Simulation summary

| Compound | Space group | Case | Functional | Remark | Result |
|---|---|---|---|---|---|
| PbIn2NpCl8 | P2/m | - | r2SCAN+rVV10 | - | formation energy -1.6 eV atom⁻¹ |
| Na2SnSiO4(CO3) | P21/m | - | r²SCAN | - | zz component of the Na electric-field-gradient tensor in its principal axis system 1.04 ×10²¹ V/m²; asymmetry parameter of the electric field gradient at Na 0.90; size of the Na NMR quadrupolar coupling CQ 2.62 MHz; highest Na NQR frequency 1.48 MHz; zz component of the Sn electric-field-gradient tensor in its principal axis system -6.32 ×10²¹ V/m²; asymmetry parameter of the electric field gradient at Sn 0.21 |
| Ba2WS5 | I4mm | - | r2SCAN+rVV10 | - | Ba-projected mean phonon frequency 75 cm^-1; W-projected mean phonon frequency 138 cm^-1; S-projected mean phonon frequency 228 cm^-1 |
| Hg3S2Se | Immm | - | HSE06 | - | DOS within ~0.2 eV of EF 0.237 states/eV per atom |
| PbFCl-type NdOCl | - | V_Cl | r2SCAN with HSE06 band edges | further charges may be stable | zero-phonon line (ZPL) for hole capture at q = 0 4.67 eV; mean phonon energy ħω for hole capture at q = 0 34 meV; free-to-bound emission peak (radiative hole capture, initial q = 0) 3.87 eV |
| Ag2MgGaF7 | Imma | - | r²SCAN | - | VB1–VB2 splitting 0.00 eV |
| CIN | R3m | under 3 GPa | TASK | - | calculated direct gap Eg,dir 5.202 eV |
| Cr2TiNbHf2N6 | C2 | - | BEEF-vdW | - | magnetic moment 0.4 μB per atom |
| ThOTe(001) [P4/nmm]/Cu2O(110) [Pn-3m] interface | - | - | r2SCAN+rVV10 | - | d_min (film–substrate) 2.42 Å |
| In0.1875Al0.8125N/GaN on AlN(0001) | - | - | HSE06 + SOC | - | conduction band discontinuity ΔEc (positive if higher in GaN) -0.187 eV; calculated energy gap of In0.1875Al0.8125N 3.61 eV; calculated energy gap of GaN 3.32 eV |
| Pm-3m Ni3Ge(111) on Im-3m W(111), fit 3 | - | - | r2SCAN+rVV10 | - | work of interfacial separation 4.55 J/m2; d_min (film–substrate) 2.55 Å; contact potential difference Φ(Ni3Ge) − Φ(W) 0.636 eV |
| BaTe3 | P-421m | - | r²SCAN | - | shear modulus μ 17 GPa; modulus of elasticity 42 GPa |